Computed values

| compound | symmetry | case | method | lattice thermal conductivity in r2SCAN with dispersion forces at 300 K in the best direction [W/(m K)] | ratio of the lattice thermal conductivity in r2SCAN with dispersion forces at 300 K in the best direction to that in the worst | mean lattice thermal conductivity with one isotope of each element at 300 K by the Boltzmann equation in r2SCAN [W/(m K)] | mean width of the phonons, as a share of their frequency, in r2SCAN with dispersion forces at 300 K [%] | share of the heat-carrying phonons' scattering that is by four-phonon collisions at 300 K by the Boltzmann equation in r2SCAN [%] | free path beyond which half of the heat is carried at 300 K by the Boltzmann equation in r2SCAN [nm] |
|---|---|---|---|---|---|---|---|---|---|
| YInTe3 | P3m1 | temperature: 300 | r²SCAN+rVV10 | 4.5 | 4.3 | 3.40 | 1.3 | 12 | 34.1 |